DFT results

[r2SCAN and r2SCAN+rVV10] In2S3 (space group Imm2): largest component of the Pockels tensor = 16.3 pm/V, largest product of the cubed refractive index and the Pockels coefficient = 213 pm/V, max. EO figure of merit n³r/ε_r (ε_r parallel to the field) = 12.6 pm/V
[r2SCAN+rVV10] Na₃Sr₂YbBi₃ (space group Amm2): imaginary part of the interband dielectric function at 3 eV = 18, imaginary part of the interband dielectric function at 5 eV = 5.3